Simulation summary

YTi2Ga4 [I4/mmm] by r²SCAN => bulk modulus 102 GPa